First-principles data

compound & space group & system & method & mean lattice thermal conductivity κ_L at 300 K (BTE, machine learning potential) [W/m·K] & κ_L along the highest-κ_L direction (BTE, MLIP, 300 K) [W/m·K] & lattice thermal conductivity along the least conductive direction at 300 K (BTE, machine-learned potential) [W/m·K] & lattice thermal conductivity anisotropy ratio κ_max/κ_min at 300 K (BTE, machine-learned potential) & mean lattice contribution to the thermal conductivity at 300 K with all elements monoisotopic (Boltzmann equation, machine-learnt potential) [W/m·K] & avg. phonon linewidth/frequency (300 K, BTE, ML potential) [%] \\
\hline
PtGeSe & Pca2_1 & temperature: 300 & Boltzmann equation in PET-MAD (on a structure that the potential relaxed and DFT didn't) & 15.70 & 17.00 & 13.8 & 1.23 & 16.20 & 0.3 \\